Calculated properties

| Compound | Symmetry | Method | Remark | Result |
|---|---|---|---|---|
| MnK2F5 | C2/c | r2SCAN+U | - | T_MFA 97 K; Θ_CW -98 K |
| RbVI3 | P63cm | r2SCAN+U+rVV10 | - | T_MFA 220 K; Θ_CW -226 K |
| Ga4Ni5V | P4/mmm | r²SCAN | - | T_MFA 204 K; Θ_CW 204 K; spin-wave bandwidth 113 meV |
| OsCuBa2O6 | I4/mmm | r²SCAN | - | T_MFA 263 K; Θ_CW 262 K |
| Ti5Fe3 | P4/mmm | r²SCAN | - | T_MFA 54 K; Θ_CW 54 K |
| Fe2CdRbBr8 | C2/m | r²SCAN | - | T_MFA 28 K; Θ_CW 28 K |
| CrTl2Cl6 | Fm-3m | r²SCAN | - | T_MFA 251 K; Θ_CW 251 K; spin-wave bandwidth 84 meV |
| Ba2FeV2O9H | P21/m | r2SCAN+U | - | T_MFA 49 K; Θ_CW -62 K; spin-wave bandwidth 4.4 meV; max. magnon speed 2.0 km/s |
| Ru2V2Y | I4/mmm | r²SCAN | The state that began with all its spins parallel has lost its moments, and lies 3.1 meV per spin above this order in r2SCAN, which is far less than parallel spins do in the model. So its spins don't follow the model, and none of these values can be relied on | T_MFA 201 K; spin-wave bandwidth 374 meV |
| ZnCoSc2 | Cmcm | r²SCAN | - | T_MFA 493 K; Θ_CW 493 K |
| Cs3Mo2I9 | P63/mmc | r2SCAN+U+rVV10 | - | T_MFA 113 K; Θ_CW -129 K |
| Ga2Pt4Ni3 | C2/m | r²SCAN | - | T_MFA 166 K; Θ_CW 147 K; spin-wave bandwidth 313 meV |
| RuHfSr3O7 | I4mm | r²SCAN | - | T_MFA 462 K; Θ_CW 462 K; spin-wave bandwidth 321 meV |
| Rb2TcCl6 | Fm-3m | r2SCAN+rVV10 | - | T_MFA 19 K; Θ_CW -57 K; spin-wave bandwidth 6.6 meV; max. magnon speed 4.9 km/s |
| MnNiMg30O32 | P4/mmm | r²SCAN | - | T_MFA 216 K; Θ_CW -137 K; spin-wave bandwidth 61 meV |
| Cu2FeOCl2 | Cmc21 | r²SCAN | - | T_MFA 285 K; Θ_CW -265 K |